1. Th$_{3}$SiBi$_{2}$ in P-3m1: DFT-PBEsol net magnetic moment per formula unit 0.00 μB
2. PrPdCd4 in Cmmm, orthorhombic: DFT-r2SCAN (remark: 4f moments left out) net magnetic moment per formula unit 0.00 μB